Task: estimate the r²SCAN+rVV10 result for CsAu3S2 in P-3m1.
Answer: vibrational free energy at 50 K 23 meV/atom, vibrational free energy at 100 K 13 meV/atom, vibrational free energy at 200 K -19 meV/atom, vibrational free energy at 298 K -63 meV/atom, vibrational free energy at 600 K -238 meV/atom and vibrational free energy at 1000 K -531 meV/atom

Q: What does r2SCAN give for cubic SnIrRuMn in F-43m?
A: The λ at the reflectance dip is 600 nm and the reflectance at the dip minimum is 43 %.

Task: estimate the r2SCAN result for the (111) surface of Co in Fm-3m.
Answer: H$_2$O adsorption energy (r2SCAN) -0.38 eV

Task: estimate the r2SCAN result for monoclinic Ni$_2$Y$_2$Ge in C2/c.
Answer: formation energy -0.6 eV per atom